DFT results

- Cd5PbS5Te (space group P3m1, no. 156): PBEsol volume of the unit cell (Z = 1) 332.5 Å³
- MgAg2Zn3 (space group P6/mmm, no. 191): PET-OMat-S (machine-learned potential) cell volume V (6 atoms) 105.9 Å³
- Ge2SSe (space group Pm, no. 6): LDA unit cell volume (16 atoms) 327.6 Å³
- NaLi5Au3Sn3 (space group P3m1, no. 156): r²SCAN+rVV10 unit cell volume (24 atoms) 421.9 Å³, volume per atom 17.58 Å³
- Li2PbS3 (space group Imm2, no. 44): r2SCAN unit cell volume (Z = 2) 274.9 Å³
- GeSiO4 (space group P321, no. 150): SevenNet-0 (machine-learned potential) unit-cell volume 206.9 Å³, number of formula units Z 2
- RbKAl2Br8 (space group Cmmm, no. 65): r²SCAN+rVV10 unit cell volume (24 atoms) 762.3 Å³
- ZnCdGeSiO6 (space group R3, no. 146): PBEsol unit-cell volume (hexagonal axes) 306.6 Å³, number of atoms in the cell 30, volume per atom 10.22 Å³
- LaMn2SiN (space group Cmcm, no. 63): PBEsol conventional cell volume 287.1 Å³, number of formula units Z 4
- La3Ga4Al2 (space group C2/m, no. 12): r2SCAN cell volume V (Z = 2) 439.9 Å³
- Rb2CaCd2O4 (space group C2/m, no. 12): r2SCAN unit cell volume 338.8 Å³, number of formula units Z 2
- LaAgPoO (space group P4/nmm, no. 129): r2SCAN unit cell volume (8 atoms) 188.2 Å³, volume per atom 23.52 Å³
- FeRh4Si2 (space group R-3m): r2SCAN volume of the unit cell (hexagonal axes, Z = 3) 286.2 Å³
- V2Fe3Ni3 (space group Pmmm, no. 47): PBEsol (remark: doubtful) volume of the unit cell 86.79 Å³, number of formula units Z 1, volume per atom 10.85 Å³
- AlTi2N3 (space group P3m1, no. 156): r2SCAN volume of the conventional unit cell (Z = 13) 762.8 Å³, volume per atom 9.780 Å³
- BC5 (space group P3m1, no. 156): PBE unit cell volume 36.06 Å³, number of atoms in the cell 6, volume per atom 6.010 Å³
- MgZnS2 (space group P3m1, no. 156): LDA unit cell volume 82.63 Å³, number of formula units Z 1, volume per atom 20.66 Å³
- TlNbC2 (space group P63mc, no. 186): PBEsol unit cell volume 129.2 Å³, number of atoms in the cell 8, volume per atom 16.15 Å³
- BiScO3 (space group R3c, no. 161): PET-OMat-S (machine-learned potential) volume of the conventional unit cell (hexagonal axes) 421.8 Å³, number of formula units Z 6
- Co11Ni2In (space group P4/nmm, no. 129): r2SCAN unit cell volume 333.2 Å³, number of formula units Z 2, volume per atom 11.90 Å³
- BaSc2S4 (space group Cmcm, no. 63): r²SCAN+rVV10 unit-cell volume (Z = 4) 632.0 Å³, volume per atom 22.57 Å³
- LiAgAl2Te2Se2 (space group C2, no. 5): r2SCAN volume of the conventional unit cell 427.8 Å³, number of atoms in the cell 16
- ScNb2Zn (space group P4/mmm, no. 123): optB86b-vdW volume of the unit cell (Z = 1) 70.70 Å³
- Ca3Cu2O4F2 (space group I4/mmm): r2SCAN conventional cell volume 266.4 Å³, number of formula units Z 2, volume per atom 12.11 Å³